## RhHf4N2 (#63)
r²SCAN results
mean Bader atomic volume of hafnium: 13.7 Å3
mean Bader atomic volume of rhodium: 24.8 Å3
mean Bader atomic volume of nitrogen: 12.5 Å3

## Fe6LiGe5 (#166)
r²SCAN results
mean Bader atomic volume of lithium: 3.5 Å3
mean Bader atomic volume of iron: 11.7 Å3
mean Bader atomic volume of germanium: 17.5 Å3

## RhNaK2F6 (#225)
r²SCAN results
mean Bader atomic volume of potassium: 19.1 Å3
mean Bader atomic volume of sodium: 7.2 Å3
mean Bader atomic volume of rhodium: 11.5 Å3
mean Bader atomic volume of fluorine: 14.6 Å3

## C13H13FN2O3 (#2)
r2SCAN+rVV10 results
mean Bader atomic volume of carbon: 8.8 Å3
mean Bader atomic volume of hydrogen: 6.1 Å3
mean Bader atomic volume of oxygen: 15.4 Å3
mean Bader atomic volume of nitrogen: 17.6 Å3
mean Bader atomic volume of fluorine: 15.8 Å3

## β-cerium disulfide
r²SCAN results
mean Bader atomic volume of cerium: 19.3 Å3
mean Bader atomic volume of sulfur: 24.1 Å3

## Na2CrH2F8 (C2/m)
r2SCAN+U results
mean Bader atomic volume of sodium: 8.1 Å3
mean Bader atomic volume of chromium: 6.4 Å3
mean Bader atomic volume of hydrogen: 0.9 Å3
mean Bader atomic volume of fluorine: 14.6 Å3

## PdIr5Y6 (#71)
r²SCAN results
mean Bader atomic volume of yttrium: 13.9 Å3
mean Bader atomic volume of iridium: 26.9 Å3
mean Bader atomic volume of palladium: 23.4 Å3

## Pd2Rh2Ca3As4 (#164)
r²SCAN results
mean Bader atomic volume of calcium: 13.8 Å3
mean Bader atomic volume of rhodium: 20.9 Å3
mean Bader atomic volume of palladium: 23.3 Å3
mean Bader atomic volume of arsenic: 24.2 Å3